Computed values

Crystal; Symmetry; Functional; Total magnetic moment per atom [μB per atom]
BaHF; P42/mmc; r²SCAN; 0.0
Hf₅Ir₃; P6₃/mcm; PBE; 0.0